## indium tin antimonide (InSnSb₂) (R3̄m, no. 166)
r2SCAN+rVV10 results
avg. Bader charge (In): 0.46 e
avg. Bader charge (Sn): 0.39 e
avg. Bader charge (Sb): -0.42 e

## BaCaGa₃ intermetallic (Cmcm, no. 63)
r2SCAN+rVV10 results
formation energy: -0.52 eV per atom

## sodium lithium rhodium hydride (Na₂LiRhH₄) (Cmcm, no. 63)
DFT-r2SCAN results
formation energy: -0.37 eV per atom

## Cd₃S₂Te (P6₃mc, no. 186)
DFT (LDA) results
remark: doubtful: it includes the strain energy of another functional's geometry
formation energy: -0.52 eV per atom

## 4H-silicon carbide (P6₃mc, no. 186), hydrogen interstitial defect (Hᵢ), growth conditions giving the lowest defect formation energy
r2SCAN with HSE06 band edges results
defect formation energy E^f for a mid-gap Fermi level: 2.92 eV

## potassium hexafluoropalladate(IV) (P3̄m1, no. 164), hole carriers
r2SCAN + spin-orbit coupling results
remark: The holes are so heavy that they may hop rather than move in bands, which the calculation assumes
peak thermoelectric power factor per relaxation time at room temperature: 9.7 ×10¹⁰ W/(m K² s)
peak thermoelectric power factor per relaxation time at 600 K: 8.5 ×10¹⁰ W/(m K² s)
peak thermoelectric power factor per relaxation time at 900 K: 7.7 ×10¹⁰ W/(m K² s)

## lanthanum gallium oxide (La₃GaO₆) (Cmc2₁, no. 36)
DFT-r2SCAN results
C11: 193 GPa
C12: 75.3 GPa
C13: 90.2 GPa
C22: 191 GPa
C23: 91.5 GPa
C33: 230 GPa

## Mo2AlSi (P4mm)
DFT-r2SCAN results
formation energy: -0.29 eV per atom